{"compound": "Co5NiCu", "space_group": "R3m", "method": "EAM (force field)", "volume of the unit cell (hexagonal axes, 21 atoms) [Å³]": 235.3}
{"compound": "ZrCo2Zn", "space_group": "Fm-3m, no. 225", "method": "r2SCAN meta-GGA", "volume of the unit cell (16 atoms) [Å³]": 222.7}